Calculated properties

Compound	Symmetry	System	Theory	Result
B4La2PtRh4	Fmmm, No. 69	-	DFT (r2SCAN)	permittivity at 633 nm (ε1) 1.2; permittivity at 633 nm (ε2) 18
O5Sn2Zn	Cmcm, No. 63	-	DFT (r2SCAN)	volume 13.1 Å³ per atom
Pd2Te3	R-3c, No. 167	-	r2SCAN+rVV10	elastic constant (C11) 128 GPa; elastic constant (C12) 74.8 GPa; elastic constant (C13) 78.9 GPa; elastic constant (C33) 78.5 GPa; elastic constant (C44) 19.4 GPa; elastic constant (C14) 1.2 GPa
FeMn3O8Rb	Cm, No. 8	-	hybrid DFT (HSE06)	computed least direct gap 2.68 eV
V4Zn5(101)	I4/mmm, No. 139	outermost layer VZn2, subsurface VZn2	DFT (r2SCAN)	work function 3.90 eV
FeGa2(PO4)3	C2	(10-1) surface, ending in O over O and GaPO2	r2SCAN+U	surface energy 0.73 J/m²
As2CsPTh2	P3m1, No. 156	-	r2SCAN+rVV10	formation energy -1.33 eV per atom
NaO4PrTi	P4/nmm, No. 129	-	DFT (r2SCAN)	rms displacement along one axis at 298 K (Na) 0.145 Å; rms displacement along one axis at 298 K (Pr) 0.071 Å; rms displacement along one axis at 298 K (Ti) 0.066 Å; rms displacement along one axis at 298 K (O) 0.099 Å